With r2SCAN+rVV10, we obtain for Pd2FeO6 in P-31m, trigonal a magnetization M of 0.00 μB/atom. Calculations on Rh3Co in Imm2, orthorhombic with r2SCAN meta-GGA yield a magnetization M of 0.92 μB/atom.